Calculated properties

At the r²SCAN with HSE06 band edges level, F on Se's site in Sr2Bi2O2Se3 (C2/m) (site 4i at 0.37 0 0.29, in the growth that favours it most) (remark: further charges may be stable) shows a formation energy at the VBM for charge state 0 of 1.50 eV and a formation energy at the VBM for charge state -1 of 2.45 eV. At the r²SCAN+rVV10 with HSE06 band edges level, interstitial S in Hf3ZrS8 (R-3m) (in the growth that favours it most) (remark: further charges may be stable) shows a formation energy at the VBM for charge state 0 of 1.45 eV and a formation energy at the VBM for charge state -2 of 4.95 eV. At the r²SCAN+rVV10 with HSE06 band edges level, silicon substituting for aluminum in cubic ordered In₀.₇₅Al₀.₂₅Sb (#215) (at the allowed chemical potentials that minimize its formation energy) shows a formation energy at the VBM for charge state +1 of 0.31 eV, a formation energy at the VBM for charge state 0 of 1.15 eV and a formation energy at the VBM for charge state -1 of 2.71 eV. According to r²SCAN with HSE06 band edges, interstitial magnesium in beta-gallium(III) oxide (at the allowed chemical potentials that minimize its formation energy) (remark: further charges may be stable) has a formation energy at the VBM for charge state +2 of -3.35 eV, a formation energy at the VBM for charge state +1 of 0.71 eV and a formation energy at the VBM for charge state 0 of 4.86 eV. At the r²SCAN with HSE06 band edges level, Zn vacancy in chalcopyrite ZnSnN2 (I-42d) (in equilibrium with the phases into which the crystal would decompose) (remark: further charges may be stable) shows a formation energy at the VBM for charge state +4 of 3.55 eV, a formation energy at the VBM for charge state +3 of 3.94 eV, a formation energy at the VBM for charge state +2 of 3.40 eV, a formation energy at the VBM for charge state 0 of 5.55 eV and a formation energy at the VBM for charge state -2 of 7.38 eV. According to r²SCAN+rVV10 with HSE06 band edges, Al vacancy in Al4SbAs3 (P-43m) (in the growth that favours it most) (remark: further charges may be stable) has a formation energy at the VBM for charge state -3 of 6.37 eV. According to r²SCAN+rVV10 with HSE06 band edges, Al on Sb's site in Sr3AlSb3 (Cmce) (site 8f at 0 0.21 0.39, in the growth that favours it most) has a formation energy at the VBM for charge state +2 of 2.02 eV, a formation energy at the VBM for charge state +1 of 1.78 eV, a formation energy at the VBM for charge state 0 of 1.96 eV, a formation energy at the VBM for charge state -1 of 2.43 eV and a formation energy at the VBM for charge state -2 of 3.76 eV. At the r²SCAN with HSE06 band edges level, interstitial hydrogen in alpha-pentalithium aluminate (at the allowed chemical potentials that minimize its formation energy) shows a formation energy at the VBM for charge state +1 of -1.85 eV, a formation energy at the VBM for charge state 0 of 3.27 eV and a formation energy at the VBM for charge state -1 of 6.40 eV. At the r²SCAN+rVV10 with HSE06 band edges level, a cerium vacancy in monoclinic Na₂CeSb₂S₆ (#12) (at the allowed chemical potentials that minimize its formation energy) shows a formation energy at the VBM for charge state +2 of 0.60 eV, a formation energy at the VBM for charge state +1 of 0.89 eV, a formation energy at the VBM for charge state 0 of 1.26 eV and a formation energy at the VBM for charge state -4 of 3.56 eV. According to r²SCAN+rVV10 with HSE06 band edges, silicon substituting for gallium in monoclinic GaTeF (#6) (1b site (0.14, 0.5, 0.52), under growth conditions most favorable to the defect) (remark: further charges may be stable) has a formation energy at the VBM for charge state +1 of 0.66 eV and a formation energy at the VBM for charge state -1 of 5.05 eV. According to r²SCAN+rVV10 with HSE06 band edges, Cl on S's site in AgBiP2S6 (P-1) (site 2i at 0.18 0.82 0.08, in the growth that favours it most) has a formation energy at the VBM for charge state +1 of -0.44 eV and a formation energy at the VBM for charge state -1 of 2.54 eV. According to r²SCAN with HSE06 band edges, an oxygen self-interstitial in orthorhombic BaSr₂O₃ (#71) (at the allowed chemical potentials that minimize its formation energy) (remark: further charges may be stable) has a formation energy at the VBM for charge state 0 of 1.09 eV, a formation energy at the VBM for charge state -1 of 3.48 eV and a formation energy at the VBM for charge state -2 of 5.74 eV.